PBEsol + SOC gives Ca4PtGa3 [Pmm2] a superconducting temperature at other mu star (0.10) of 0.44 K and a superconducting temperature at other mu star (0.16) of 0.00 K.